Computed values

Rh$_2$MgLa (P4/mmm); r2SCAN meta-GGA; bulk modulus 104 GPa